Computed values

Calculations on Sc2CoAuGa4 in Amm2 with r2SCAN yield an elastic constant (C11) of 152 GPa, an elastic constant (C12) of 112 GPa, an elastic constant (C13) of 69.0 GPa, an elastic constant (C22) of 195 GPa, an elastic constant (C23) of 70.8 GPa and an elastic constant (C33) of 204 GPa.
With r2SCAN, we obtain for CoFe₃ in P1̄, No. 2 an elastic constant (C11) of 314 GPa, an elastic constant (C12) of 141 GPa, an elastic constant (C13) of 121 GPa, an elastic constant (C22) of 344 GPa, an elastic constant (C23) of 110 GPa and an elastic constant (C33) of 369 GPa.
With r2SCAN, we obtain for Al₅Ag₆Mg in Cmmm, No. 65 an elastic constant (C11) of 139 GPa, an elastic constant (C12) of 70.1 GPa, an elastic constant (C13) of 84.6 GPa, an elastic constant (C22) of 138 GPa, an elastic constant (C23) of 84.0 GPa and an elastic constant (C33) of 101 GPa.
With r2SCAN+rVV10, we obtain for C₂₀H₁₈N₂O₆ in P1̄, No. 2 an elastic constant (C45) of 7.4 GPa, an elastic constant (C46) of -3.5 GPa and an elastic constant (C56) of -3.5 GPa.
Calculations on AlPtSr₂ in R3m, No. 160 with r2SCAN+rVV10 yield an elastic constant (C11) of 51.2 GPa, an elastic constant (C12) of 37.4 GPa, an elastic constant (C13) of 15.2 GPa, an elastic constant (C33) of 34.0 GPa, an elastic constant (C44) of 5.0 GPa and an elastic constant (C14) of 2.1 GPa.
Calculations on CoNb₂Si₂ in Immm, No. 71 with r2SCAN yield an elastic constant (C11) of 344 GPa, an elastic constant (C12) of 154 GPa, an elastic constant (C13) of 119 GPa, an elastic constant (C22) of 381 GPa, an elastic constant (C23) of 119 GPa and an elastic constant (C33) of 428 GPa.
With r2SCAN+rVV10, we obtain for Pb₂HF₁₀P in P1̄, No. 2 an elastic constant (C24) of 2.0 GPa, an elastic constant (C25) of 1.9 GPa, an elastic constant (C26) of 8.4 GPa, an elastic constant (C34) of -0.8 GPa, an elastic constant (C35) of 3.9 GPa and an elastic constant (C36) of -2.1 GPa.
With r2SCAN, we obtain for ScO in P6₃/mmc, No. 194 an elastic constant (C11) of 386 GPa, an elastic constant (C12) of 93.7 GPa, an elastic constant (C13) of 90.6 GPa, an elastic constant (C33) of 397 GPa and an elastic constant (C44) of 110 GPa.
Calculations on SnCdAg₂Te₃S in Cm, No. 8 with r2SCAN+rVV10 yield an elastic constant (C46) of -0.3 GPa.
Calculations on GaSc₃O₆ in Cmc2₁, No. 36 with r2SCAN yield an elastic constant (C44) of 64.7 GPa, an elastic constant (C55) of 62.4 GPa and an elastic constant (C66) of 32.6 GPa.
Calculations on Al₁₃Co₄ in C2/m, No. 12 with r2SCAN yield an elastic constant (C46) of 3.1 GPa.
Calculations on K3GaSe3 in P21/c with r2SCAN+rVV10 yield an elastic constant (C11) of 35.6 GPa, an elastic constant (C12) of 9.2 GPa, an elastic constant (C13) of 18.8 GPa, an elastic constant (C22) of 25.7 GPa, an elastic constant (C23) of 13.2 GPa and an elastic constant (C33) of 40.6 GPa.
With r2SCAN, we obtain for AlGa₂MgCa in I4̄m2, No. 119 an elastic constant (C11) of 112 GPa, an elastic constant (C12) of 31.9 GPa, an elastic constant (C13) of 24.8 GPa, an elastic constant (C33) of 138 GPa, an elastic constant (C44) of 49.6 GPa and an elastic constant (C66) of 39.6 GPa.
With r2SCAN+rVV10, we obtain for YCBr in C2/m, No. 12 an elastic constant (C44) of 8.9 GPa, an elastic constant (C55) of 11.0 GPa, an elastic constant (C66) of 25.7 GPa, an elastic constant (C15) of 4.7 GPa, an elastic constant (C25) of -4.1 GPa and an elastic constant (C35) of -0.7 GPa.
With r2SCAN+rVV10, we obtain for Tl₃SbSe₃ in P2₁3, No. 198 an elastic constant (C11) of 45.0 GPa, an elastic constant (C12) of 14.3 GPa and an elastic constant (C44) of 8.1 GPa.
With r2SCAN, we obtain for Sc₅Se₆ in C2/m, No. 12 an elastic constant (C44) of 59.1 GPa, an elastic constant (C55) of 59.5 GPa, an elastic constant (C66) of 48.5 GPa, an elastic constant (C15) of -17.5 GPa, an elastic constant (C25) of 16.7 GPa and an elastic constant (C35) of -0.4 GPa.